DFT results

At the r²SCAN shifted to the HSE06 gap level, triclinic ordered CuIn$_{0.5}$Al$_{0.5}$Se$_{0.5}$S$_{1.5}$ [P1] shows a calculated onset above band gap of 0.08 eV, an onset of direct absorption at 10 per μm of 2.97 eV, a direct absorption at 589 nm of 3.1 per μm and an efficiency of an ideal solar cell 0.5 μm thick by direct absorption of 22.9 %.
According to r²SCAN+rVV10 shifted to the HSE06 gap, orthorhombic Sr$_{3}$SnSe$_{4}$ [Pmm2] has a calculated onset above band gap of 0.02 eV, an onset of direct absorption at 10 per μm of 2.20 eV, a direct absorption at 589 nm of 8.9 per μm and an efficiency of an ideal solar cell 0.5 μm thick by direct absorption of 31.7 %.
According to r²SCAN+rVV10 shifted to the HSE06 gap, rhombohedral Cs$_{3}$CeDy$_{3}$Se$_{8}$ [R$\bar{3}$m] (remark: 4f levels left out) has a calculated onset above band gap of 0.35 eV, an onset of direct absorption at 10 per μm of 2.54 eV, a direct absorption at 589 nm of 0.24 per μm and an efficiency of an ideal solar cell 0.5 μm thick by direct absorption of 15.6 %.
At the r²SCAN shifted to the HSE06 gap level, monoclinic Sr$_{2}$AcNpN$_{4}$ [P2/m] shows a calculated onset above band gap of 0.02 eV, an onset of direct absorption at 10 per μm of 1.95 eV, a direct absorption at 589 nm of 11 per μm and an efficiency of an ideal solar cell 0.5 μm thick by direct absorption of 31.9 %.